r2SCAN run on (221)-oriented FeIr3 surface (space group Pm-3m, No. 221) finished: workfunction = 4.99 eV